formula	space group	system	theory	remark	result
Cu2HgGeTe2Se2	C2	holes	r2SCAN with spin–orbit coupling	The undoped crystal's own electrons and holes change the coefficient by 10 μV/K or more up to 10¹⁹ per cm³ at 300 K, up to 10²⁰ at 600 K and up to 10²⁰ at 900 K, and the second set's often at heavier doping and lower temperature too. Those values, of which some even have their sign reversed, hang on the overlap, and on giving electrons and holes the same relaxation time. r2SCAN can close a real gap. HSE06 gives these bands a gap of 0.34 eV	Seebeck coefficient at 300 K (doping 1e+18 per cm³) -51 μV/K; Seebeck coefficient at 300 K (doping 1e+19 per cm³) 18 μV/K; Seebeck coefficient at 300 K (doping 1e+20 per cm³) 96 μV/K; Seebeck coefficient at 300 K (doping 1e+21 per cm³) 47 μV/K
ordered Ba$_{0.75}$Sr$_{0.25}$S	Cmmm	holes in the valence band	HSE06 with spin–orbit coupling	-	Seebeck coefficient at 300 K (doping 1e+18 per cm³) 577 μV/K; Seebeck coefficient at 300 K (doping 1e+19 per cm³) 382 μV/K; Seebeck coefficient at 300 K (doping 1e+20 per cm³) 206 μV/K; Seebeck coefficient at 300 K (doping 1e+21 per cm³) 98 μV/K
Ti$_{3}$Ca$_{2}$O$_{8}$	C2/m	conduction electrons	HSE06 with spin–orbit coupling	-	Seebeck coefficient at 300 K (doping 1e+18 per cm³) -625 μV/K; Seebeck coefficient at 300 K (doping 1e+19 per cm³) -428 μV/K; Seebeck coefficient at 300 K (doping 1e+20 per cm³) -240 μV/K; Seebeck coefficient at 300 K (doping 1e+21 per cm³) -106 μV/K
cotunnite-type thorium disulfide	-	conduction electrons	r2SCAN with spin–orbit coupling	-	Seebeck coefficient at 300 K (doping 1e+18 per cm³) -465 μV/K; Seebeck coefficient at 300 K (doping 1e+19 per cm³) -270 μV/K; Seebeck coefficient at 300 K (doping 1e+20 per cm³) -102 μV/K; Seebeck coefficient at 300 K (doping 1e+21 per cm³) -23 μV/K
Ba$_{2}$Si$_{3}$O$_{8}$ (dibarium trisilicate)	P2$_{1}$	holes in the valence band	r2SCAN with spin–orbit coupling	The holes are so heavy that they may hop rather than move in bands, which the calculation assumes	Seebeck coefficient at 300 K (doping 1e+18 per cm³) 713 μV/K; Seebeck coefficient at 300 K (doping 1e+19 per cm³) 515 μV/K; Seebeck coefficient at 300 K (doping 1e+20 per cm³) 317 μV/K; Seebeck coefficient at 300 K (doping 1e+21 per cm³) 125 μV/K
monoclinic lanthanum tantalate	-	conduction electrons	r2SCAN with spin–orbit coupling	-	Seebeck coefficient at 300 K (doping 1e+18 per cm³) -634 μV/K; Seebeck coefficient at 300 K (doping 1e+19 per cm³) -437 μV/K; Seebeck coefficient at 300 K (doping 1e+20 per cm³) -252 μV/K; Seebeck coefficient at 300 K (doping 1e+21 per cm³) -90 μV/K
Zn$_{2}$SrO$_{3}$	Immm	holes in the valence band	r2SCAN with spin–orbit coupling	-	Seebeck coefficient at 300 K (doping 1e+18 per cm³) 652 μV/K; Seebeck coefficient at 300 K (doping 1e+19 per cm³) 454 μV/K; Seebeck coefficient at 300 K (doping 1e+20 per cm³) 259 μV/K; Seebeck coefficient at 300 K (doping 1e+21 per cm³) 85 μV/K
SrGe$_{2}$O$_{5}$	C2/c	conduction electrons	HSE06 with spin–orbit coupling	-	Seebeck coefficient at 300 K (doping 1e+18 per cm³) -358 μV/K; Seebeck coefficient at 300 K (doping 1e+19 per cm³) -172 μV/K; Seebeck coefficient at 300 K (doping 1e+20 per cm³) -49 μV/K
Bi$_{2}$Te$_{3}$ (bismuth telluride)	C2/m	holes in the valence band	HSE06 with spin–orbit coupling	-	Seebeck coefficient at 300 K (doping 1e+18 per cm³) 208 μV/K; Seebeck coefficient at 300 K (doping 1e+19 per cm³) 248 μV/K; Seebeck coefficient at 300 K (doping 1e+20 per cm³) 119 μV/K; Seebeck coefficient at 300 K (doping 1e+21 per cm³) 36 μV/K
Ca4Ta6O19	I23	holes	r2SCAN with spin–orbit coupling	-	Seebeck coefficient at 300 K (doping 1e+18 per cm³) 663 μV/K; Seebeck coefficient at 300 K (doping 1e+19 per cm³) 467 μV/K; Seebeck coefficient at 300 K (doping 1e+20 per cm³) 283 μV/K; Seebeck coefficient at 300 K (doping 1e+21 per cm³) 142 μV/K
IrLaGe$_{3}$	I4mm	holes in the valence band	r2SCAN with spin–orbit coupling	The undoped crystal's own electrons and holes change the coefficient by 10 μV/K or more up to 10²¹ per cm³ at 300 K, up to 10²¹ at 600 K and up to 10²¹ at 900 K, and the second set's often at heavier doping and lower temperature too. Those values hang on the overlap, and on giving electrons and holes the same relaxation time. HSE06 gives these bands no gap	Seebeck coefficient at 300 K (doping 1e+18 per cm³) 2 μV/K; Seebeck coefficient at 300 K (doping 1e+19 per cm³) 2 μV/K; Seebeck coefficient at 300 K (doping 1e+20 per cm³) 3 μV/K; Seebeck coefficient at 300 K (doping 1e+21 per cm³) 3 μV/K
BaCaGa$_{4}$O$_{8}$	#44	electron carriers	HSE06 with spin–orbit coupling	-	Seebeck coefficient at 300 K (doping 1e+18 per cm³) -366 μV/K; Seebeck coefficient at 300 K (doping 1e+19 per cm³) -179 μV/K; Seebeck coefficient at 300 K (doping 1e+20 per cm³) -52 μV/K
In$_{2}$BaAs$_{2}$	P2/m	holes in the valence band	r2SCAN with spin–orbit coupling	The undoped crystal's own electrons and holes change the coefficient by 10 μV/K or more up to 10¹⁸ per cm³ at 600 K and up to 10¹⁹ at 900 K, and the second set's often at heavier doping and lower temperature too. Those values hang on the gap, and on giving electrons and holes the same relaxation time. r2SCAN usually makes a gap too narrow. HSE06 gives these bands a gap of 0.67 eV	Seebeck coefficient at 300 K (doping 1e+18 per cm³) 390 μV/K; Seebeck coefficient at 300 K (doping 1e+19 per cm³) 208 μV/K; Seebeck coefficient at 300 K (doping 1e+20 per cm³) 74 μV/K; Seebeck coefficient at 300 K (doping 1e+21 per cm³) 26 μV/K
AlWO4	C2/m	electrons	HSE06 with spin–orbit coupling	-	Seebeck coefficient at 300 K (doping 1e+18 per cm³) -731 μV/K; Seebeck coefficient at 300 K (doping 1e+19 per cm³) -532 μV/K; Seebeck coefficient at 300 K (doping 1e+20 per cm³) -334 μV/K; Seebeck coefficient at 300 K (doping 1e+21 per cm³) -137 μV/K
TlLu$_{3}$C	Pm-3m	conduction electrons	r2SCAN with spin–orbit coupling	The undoped crystal's own electrons and holes change the coefficient by 10 μV/K or more up to 10²⁰ per cm³ at 300 K, up to 10²⁰ at 600 K and up to 10²¹ at 900 K, and the second set's often at heavier doping and lower temperature too. Those values hang on the overlap, and on giving electrons and holes the same relaxation time. r2SCAN can close a real gap. HSE06 gives these bands no gap	Seebeck coefficient at 300 K (doping 1e+18 per cm³) -64 μV/K; Seebeck coefficient at 300 K (doping 1e+19 per cm³) -68 μV/K; Seebeck coefficient at 300 K (doping 1e+20 per cm³) -72 μV/K; Seebeck coefficient at 300 K (doping 1e+21 per cm³) -29 μV/K
Pd2Sb	Cmc21	holes	r2SCAN with spin–orbit coupling	The undoped crystal's own electrons and holes change the coefficient by 10 μV/K or more up to 10²¹ per cm³ at 300 K, up to 10²¹ at 600 K and up to 10²¹ at 900 K, and the second set's often at heavier doping and lower temperature too. Those values, of which some even have their sign reversed, hang on the overlap, and on giving electrons and holes the same relaxation time. HSE06 gives these bands no gap	Seebeck coefficient at 300 K (doping 1e+18 per cm³) -2 μV/K; Seebeck coefficient at 300 K (doping 1e+19 per cm³) -2 μV/K; Seebeck coefficient at 300 K (doping 1e+20 per cm³) -2 μV/K; Seebeck coefficient at 300 K (doping 1e+21 per cm³) 0 μV/K